Formula; Space group; Theory; Result
I4/mcm TlInSe2(100) on Fd-3m Ge(111); -; r2SCAN+rVV10; "work of separation 1.00 J/m²; shortest distance across 2.51 Å; interface dipole -0.233 eV"
yttrium cobalt antimonide YCo2Sb2; P4/nmm; r2SCAN; "interband ε2 (3 eV) 12; interband ε2 (5 eV) 10"